First-principles data

## SnTiS3Se (P3m1)
DFT (LDA) results
unit-cell volume: 117.6 Å³
number of formula units Z: 1

## Ba3P (P6_3/mcm)
MACE-MPA-0 (machine-learned potential) results
unit cell volume (Z = 2): 447.2 Å³

## SnTiPt2Se8 (P2/m)
rVV10 results
unit cell volume (Z = 1): 284.6 Å³

## Ga2InYO6 (R3)
MACE-MPA-0 (machine-learned potential) results
unit cell volume (hexagonal axes): 360.0 Å³
number of atoms in the cell: 30

## Zr2HfCN2 (P3m1)
optB88-vdW results
unit cell volume (6 atoms): 74.14 Å³

## Cd4Te3S (P-43m)
LAK results
volume of the unit cell: 276.1 Å³
number of atoms in the cell: 8
volume per atom: 34.52 Å³

## Sn2Mn3 (Pnma)
HSE12 results
remark: doubtful
cell volume: 423.1 Å³
number of atoms in the cell: 20

## Sc2Pt5Si3 (Cmc21)
DFT-r2SCAN results
volume of the conventional unit cell: 632.0 Å³
number of atoms in the cell: 40

## LaI2 (I4/mmm)
vdW-DF-cx results
volume of the unit cell: 206.6 Å³
number of atoms in the cell: 6

## HfMn2Cu2Zn (Imm2)
DFT-PBEsol results
volume of the conventional unit cell (Z = 2): 156.1 Å³

## PdAg6 (R-3)
DFT-r2SCAN results
volume of the unit cell (hexagonal axes, Z = 3): 354.3 Å³
volume per atom: 16.87 Å³

## ZnMg3O4 (R-3m)
DFT-PBEsol results
volume of the conventional unit cell (hexagonal axes): 229.3 Å³
number of formula units Z: 3